Within r2SCAN, orthorhombic FeY2Si4 (space group Amm2, orthorhombic) is found to have a bulk modulus K of 84 GPa.

tetragonal Nb5Sr2O9 (space group P4/mmm, tetragonal) was studied in r2SCAN, where its bulk modulus K equals 198 GPa.